When CsLi2TlSiO4 [Ima2] is calculated with PBEsol, the unit cell volume (Z = 4) is 522.4 Å³.

When BaCdTe2 [I-42d] is calculated with r2SCAN, the unit cell volume is 612.0 Å³, the number of formula units Z is 4 and the volume per atom is 38.25 Å³.

When Cu2Li [P6/mmm, no. 191] is calculated with PBEsol, the unit cell volume is 36.67 Å³, the number of atoms in the cell is 3 and the volume per atom is 12.22 Å³.

We ran HSE06 on Mg5Zr4 [I4/mmm] and found that its unit cell volume is 409.8 Å³ and its number of formula units Z is 2.

We ran r2SCAN on Al4Cu2Zr3 [C2/m, no. 12] and found that its unit cell volume (18 atoms) is 309.6 Å³.

We ran PET-OMat-S (machine-learned potential) on Co2Fe2Pd [I4/mmm, no. 139] and found that its unit cell volume is 122.1 Å³ and its number of formula units Z is 2.

When SbSeOF7 [P1] is calculated with r2SCAN+D4, the unit cell volume (Z = 1) is 149.2 Å³.

We ran r2SCAN on half-Heusler FeNbSb and found that its unit cell volume is 207.9 Å³, its number of atoms in the cell is 12 and its volume per atom is 17.32 Å³.

When CeO3V [P21/c, no. 14] is calculated with r2SCAN+U, the unit cell volume (20 atoms) is 240.4 Å³.

When Ge3Ni2Pd2Si [Pm, no. 6] is calculated with PET-OMat-S (machine-learned potential), the unit cell volume is 118.8 Å³, the number of formula units Z is 1 and the volume per atom is 14.84 Å³.

We ran r2SCAN on thortveitite-type O7Si2Y2 and found that its unit cell volume is 286.9 Å³ and its number of atoms in the cell is 22.

We ran PET-MAD-S 1.6+D3(BJ) (machine-learned potential) on rhombohedral Bi2Te3 [R-3m, no. 166] and found that its unit cell volume (hexagonal axes, 15 atoms) is 525.1 Å³.